Computed values

| crystal | symmetry | theory | result |
|---|---|---|---|
| SrLa₂O₄ | Fd-3m | r²SCAN | mean Bader basin volume (Sr) 21.7 Å³; mean Bader basin volume (La) 19.2 Å³; mean Bader basin volume (O) 19.3 Å³ |
| AgAsP₂Se₆ | R-3 | r²SCAN+rVV10 | bulk over shear modulus 2.61; longitudinal sound speed 2.84 km/s; transverse sound speed 1.43 km/s; mean sound speed 1.61 km/s; Debye temperature 165 K; minimum lattice thermal conductivity 0.38 W/(m K) |
| Ag₂IF·H₂O | P2₁ | HSE | theoretical least direct gap 2.24 eV; theoretical band gap with spin-orbit coupling 2.13 eV; theoretical least direct gap with spin-orbit coupling 2.13 eV |
| Hf₂ZrAu₆ | C2/m | r²SCAN | electrons per atom (filled shells, Hf 5d) 3.1; band centre from the Fermi level (filled shells, Hf 5d) -3.06 eV; electrons per atom (filled shells, Zr 4d) 3.1; band centre from the Fermi level (filled shells, Zr 4d) -3.11 eV; electrons per atom (filled shells, Au 5d) 9.5; band centre from the Fermi level (filled shells, Au 5d) -5.35 eV |
| YMoN₃ | P2₁/m | r²SCAN | electron density of states mass 1.0 m_e; effective density of conduction states at 300 K 2.6e+19 per cm³; distance to the next conduction band 0.70 eV; hole mass 0.93 m_e; hole density of states mass 2.3 m_e; effective density of valence states at 300 K 8.7e+19 per cm³ |
| Ta₂NbAsN₂ | Amm2 | PET-OMAD-S (machine-learned potential) | bulk modulus 258 GPa |
| Ba3Sc2S6 | I4/mmm | GGA-PBEsol | lowest optical phonon at the zone centre (negative if imaginary) 43.72 cm⁻¹ |
| Li8SiO6 | P63cm | r²SCAN | powder d 0.39 pm/V; largest d with pump and harmonic polarised alike 0.77 pm/V; Miller ratio 0.092 pm/V |